Computed values

Compound; Symmetry; Functional; Unit cell volume (16 atoms) [Å³]
orthorhombic Ge2Si5C; Cmm2; PET-OMat-S (machine-learned potential); 293.2